First-principles data

InAs with an amorphous Si0.8B0.2O1.38N0.35 overlayer was studied in r²SCAN (remark: a learned potential made the glass; this method failed its lab check), where its gate insulator density ρ_ins equals 2.250 g cm⁻³ and its electronic contribution to the insulator's dielectric constant equals 2.360.

Within r²SCAN, GaN with an amorphous P0.8Nb0.2O2.5 overlayer (remark: a learned potential made the glass) is found to have a gate insulator density ρ_ins of 2.376 g cm⁻³ and an electronic contribution to the insulator's dielectric constant of 2.349.

Within r²SCAN, GaN with an amorphous Nb0.8Ca0.2O2.2 overlayer (remark: a learned potential made the glass) is found to have a gate insulator density ρ_ins of 3.42 g cm⁻³ and an electronic contribution to the insulator's dielectric constant of 3.33.

amorphous Ga1O1.09N0.27 on Ge was studied in r²SCAN (remark: a learned potential made the glass; this method failed its lab check), where its gate insulator density ρ_ins equals 5.069 g cm⁻³ and its electronic contribution to the insulator's dielectric constant equals 3.848.

GaN with an amorphous Hf0.7Y0.3O1.85 overlayer was studied in r²SCAN (remark: a learned potential made the glass), where its gate insulator density ρ_ins equals 7.863 g cm⁻³ and its electronic contribution to the insulator's dielectric constant equals 4.006.

4H-SiC with an amorphous Be0.9Si0.1O1.1 overlayer was studied in r²SCAN (remark: a learned potential made the glass), where its gate insulator density ρ_ins equals 2.351 g cm⁻³ and its electronic contribution to the insulator's dielectric constant equals 2.562.

Si with an amorphous Ti2Y2O7 overlayer was studied in r²SCAN (remark: a learned potential made the glass; this method failed its lab check), where its gate insulator density ρ_ins equals 4.333 g cm⁻³ and its electronic contribution to the insulator's dielectric constant equals 4.188.

Within r²SCAN, Si3Ge with an amorphous Si0.5Sm0.5O1.27N0.32 overlayer (remark: a learned potential made the glass; this method failed its lab check) is found to have a gate insulator density ρ_ins of 5.088 g cm⁻³ and an electronic contribution to the insulator's dielectric constant of 3.436.